Simulation summary

At the r²SCAN level, Y2Ti4O11 in C2/c, no. 15 (at 600 K) shows a phonon frequency below which 50% of the heat is carried for a grain size of 100 nm of 77 cm⁻¹ and a phonon frequency below which 90% of the heat is carried for a grain size of 100 nm of 366 cm⁻¹. At the r²SCAN level, SrGa2SiO6 in C2/c, no. 15 (remark: has imaginary modes; without LO-TO splitting) shows a highest phonon wavenumber at q = 0 (without LO–TO splitting) of 1054 cm⁻¹. According to r²SCAN, Ti3Mo2Au in P4/mmm, no. 123 has a volume of 16.1 Å3/atom. According to r²SCAN, amorphous Al88Y6.4Ni5.6 (remark: a learned potential made the glass) has an isochoric specific heat capacity from harmonic phonons at 500 K of 0.733 J/(g K) and an isochoric specific heat capacity from harmonic phonons at 600 K of 0.742 J/(g K). According to r²SCAN, Cr2NiRu in I4/mmm (remark: With all its spins parallel, the crystal lies 158 meV per spin above this order in r2SCAN, which is far less than in the model. So its spins don't follow the model, and none of these values can be relied on) has a mean-field estimate of the ordering temperature of 1480 K, an asymptotic Curie temperature of -1220 K, an energy span of the magnon dispersion of 483 meV and a maximum magnon velocity of 120 km/s. According to r²SCAN, PaCF in R-3m, no. 166 has a shear modulus μ of 71.8 GPa and a tensile modulus of 187 GPa. According to r2SCAN+U, Ca2CoF6 in P2_1/c, no. 14 (at 300 K) has a median phonon MFP for thermal transport of 11 nm, a median vg (heat carriers) of 2.5 km/s and a thermal-conductivity-weighted median phonon lifetime of 3.9 ps. At the r2SCAN with HSE06 band edges level, Ta in an interstitial position in t-ZrO2 (remark: further charges may be stable) shows a charge-state transition level (5+/3+) referenced to the VBM of 3.40 eV, a charge-state transition level (5+/3+) under the CBM of 2.31 eV, a charge-state transition level (3+/1+) referenced to the VBM of 3.61 eV and a charge-state transition level (3+/1+) under the CBM of 2.09 eV.